## Hf0.85Si0.15O0.959N0.694 glass
r2SCAN+rVV10 results
remark: a learned potential made the glass; this method failed its lab check; its conductivities tend to be low
AF thermal conductivity at 100 K: 0.381 W/(m K)
AF thermal conductivity at 150 K: 0.511 W/(m K)
AF thermal conductivity at 200 K: 0.614 W/(m K)
AF thermal conductivity at 250 K: 0.692 W/(m K)
AF thermal conductivity at 400 K: 0.825 W/(m K)
AF thermal conductivity at 500 K: 0.868 W/(m K)

## amorphous Si70Sr30 oxynitride with 67% N
r2SCAN+rVV10 results
remark: a learned potential made the glass; this method failed its lab check; its conductivities tend to be low
AF thermal conductivity at 600 K: 0.911 W/(m K)

## As5Te32Se63 glass (at.%)
r2SCAN+rVV10 results
remark: a learned potential made the glass; this method failed its lab check; its conductivities tend to be low
AF thermal conductivity at 600 K: 0.142 W/(m K)

## (HfO2)0.802(Nb2O5)0.198 glass
r2SCAN+rVV10 results
remark: a learned potential made the glass; this method failed its lab check; its conductivities tend to be low
AF thermal conductivity at 100 K: 0.394 W/(m K)
AF thermal conductivity at 150 K: 0.547 W/(m K)
AF thermal conductivity at 200 K: 0.664 W/(m K)
AF thermal conductivity at 250 K: 0.751 W/(m K)
AF thermal conductivity at 400 K: 0.896 W/(m K)
AF thermal conductivity at 500 K: 0.943 W/(m K)